Simulation summary

Within HSE06 hybrid DFT, Ra4TeSeF4 [Cmmm] is found to have an average distance from Se to its 20 nearest neighbors of 4.053 Å.